Calculated properties

| formula | space group | system | theory | remark | result |
|---|---|---|---|---|---|
| Pnma CoB(110) on Ima2 Ba2In2O5(100) | - | - | r2SCAN+rVV10 with HSE06 band edges | this method failed a lab check: a barrier's change between two metals on one substrate | electron injection barrier -0.17 eV; hole injection barrier 2.35 eV |
| AcZn3N3 | P63/m, No. 176 | - | DFT (r2SCAN) | - | mean atomic volume 15.3 Å³/atom |
| MgSn2O5 | Cmcm, No. 63 | absolute temperature 300 K | DFT (r2SCAN) | - | κL along a in a single 100 nm grain 6.1 W/m-K; intragranular κ_lat along the b axis (grain size 100 nm) 5.0 W/m-K; single-grain lattice thermal conductivity κl (c axis, 100 nm grain) 5.5 W/m-K |
| ULa2O6 | P-3m1 | (11-20) surface, 7.8 Å film | hybrid DFT (HSE06) | - | calculated smallest valence-to-conduction band gap at the same k-point 3.245 eV |